With r²SCAN+rVV10, we obtain for Li3As (lithium arsenide) (space group P63/mmc) a lattice thermal conductivity along a at 300 K by the Boltzmann equation in r2SCAN of 3.53 W/(m K), a lattice thermal conductivity along b at 300 K by the Boltzmann equation in r2SCAN of 3.53 W/(m K), a lattice thermal conductivity along c at 300 K by the Boltzmann equation in r2SCAN of 3.44 W/(m K), a free path beyond which half of the heat is carried at 300 K by the Boltzmann equation in r2SCAN of 16.2 nm, a mean lattice thermal conductivity with one isotope of each element at 300 K by the Boltzmann equation in r2SCAN of 3.52 W/(m K) and a share of the heat-carrying phonons' scattering that is by four-phonon collisions at 300 K by the Boltzmann equation in r2SCAN of 11.1 %.

With r²SCAN+rVV10, we obtain for Rb2Na2Sn2Sb2BrCl (space group R3m) a lattice thermal conductivity along a at 300 K by the Boltzmann equation in r2SCAN of 0.97 W/(m K), a lattice thermal conductivity along b at 300 K by the Boltzmann equation in r2SCAN of 0.97 W/(m K), a lattice thermal conductivity along c at 300 K by the Boltzmann equation in r2SCAN of 0.60 W/(m K), a free path beyond which half of the heat is carried at 300 K by the Boltzmann equation in r2SCAN of 8.6 nm, a mean lattice thermal conductivity with one isotope of each element at 300 K by the Boltzmann equation in r2SCAN of 0.85 W/(m K) and a share of the heat-carrying phonons' scattering that is by four-phonon collisions at 300 K by the Boltzmann equation in r2SCAN of 13.8 %.

With r²SCAN, we obtain for HgCd2Zn2Se5 (space group I-4m2) a lattice thermal conductivity along a at 300 K by the Boltzmann equation in r2SCAN of 1.51 W/(m K), a lattice thermal conductivity along b at 300 K by the Boltzmann equation in r2SCAN of 1.51 W/(m K), a lattice thermal conductivity along c at 300 K by the Boltzmann equation in r2SCAN of 0.53 W/(m K), a free path beyond which half of the heat is carried at 300 K by the Boltzmann equation in r2SCAN of 7.9 nm, a mean lattice thermal conductivity with one isotope of each element at 300 K by the Boltzmann equation in r2SCAN of 1.21 W/(m K) and a share of the heat-carrying phonons' scattering that is by four-phonon collisions at 300 K by the Boltzmann equation in r2SCAN of 30.0 %.